First-principles data

[HISS+SOC] BaLaS2F [P4/nmm, no. 129]: calculated minimum vertical band gap = 1.533 eV